Compound & Space group & Theory & Result \\
\hline
NaSbF$_{6}$ & No. 225 & WC & cell volume V 606.0 Å³; number of formula units Z 4 \\
V$_{3}$W$_{2}$Os$_{3}$ & No. 115 & r2SCAN & volume of the conventional unit cell (Z = 2) 229.8 Å³ \\
MnCo$_{2}$Al$_{2}$B & No. 194 & r2SCAN & volume of the unit cell (Z = 2) 137.4 Å³ \\
RhCuAl3 & I4mm & BEEF-vdW & volume of the unit cell 142.0 Å³; number of formula units Z 2; volume per atom 14.20 Å³ \\